Simulation summary

compound	symmetry	method	theoretical minimum direct band gap [eV]	experiment
2H-silicon carbide	P6_3mc	DSH	5.299	SiC (3C, F-43m): smallest direct gap 6.0 eV (298 K)